Simulation summary

[r²SCAN50] Cu2CdSnSSe3 (No. 8): volume of the conventional unit cell = 378.0 Å³, number of formula units Z = 2
[DFT-r2SCAN] SrAl2PbO6 (No. 155): volume of the conventional unit cell (hexagonal axes, 30 atoms) = 320.1 Å³
[DFT-PBEsol] Ba2ZrSnO6 (No. 225): volume of the conventional unit cell (Z = 4) = 571.1 Å³, volume per atom = 14.28 Å³
[DFT-r2SCAN] ThCo2P2 (No. 139): volume of the conventional unit cell (10 atoms) = 151.3 Å³, volume per atom = 15.13 Å³
[DFT-r2SCAN] BeCd3S4 (P-43m): volume of the conventional unit cell = 177.5 Å³, number of atoms in the cell = 8
[DFT-r2SCAN] Ga3Al2P2Sb3 (I-4m2): volume of the conventional unit cell = 506.6 Å³, number of formula units Z = 2
[DFT-r2SCAN] Au4GaGe (No. 123): volume of the conventional unit cell (6 atoms) = 114.2 Å³
[r²SCAN+rVV10] Li3La2PaSe6 (No. 12): volume of the conventional unit cell = 594.7 Å³, number of formula units Z = 2
[DFT-r2SCAN] BaAuAl (P4/nmm): volume of the conventional unit cell (Z = 2) = 168.2 Å³
[MACE-MPA-0 (machine-learned potential)] β-Ni3Sb (Fm-3m): volume of the conventional unit cell (Z = 4) = 207.3 Å³
[r²SCAN+SOC] In4GaP4Sb (Imm2): volume of the conventional unit cell = 524.9 Å³, number of formula units Z = 2
[HISS] RuPd4NiSi3 (No. 38): volume of the conventional unit cell = 237.7 Å³, number of atoms in the cell = 18, volume per atom = 13.21 Å³